DFT results

Calculations on MoCo₂ [Cmcm] with DFT (r2SCAN) yield a density of 9.65 g/cm³.
Calculations on Co3NiSn2 [P-3] with DFT (r2SCAN) yield a density of 8.44 g/cm³, an energy above competing phases of 87 meV/atom, a cohesive energy of 4.21 eV/atom and a states at Fermi level of 0.50 per eV per atom.
With hybrid DFT (HSE06), we obtain for LuAlH₅F [I4mm] a density of 3.441 g/cm³, a mean distance to the nearest neighbour of 1.765 Å, a lattice constant a of 5.305 Å, a lattice constant c of 7.749 Å and a mean distance from H to its nearest neighbour of 1.704 Å.
With r²SCAN+rVV10, we obtain for GeSb₄S₈ [F4̄3m] a density of 4.01 g/cm³, an energy above competing phases of 52 meV/atom and a cohesive energy of 3.35 eV/atom.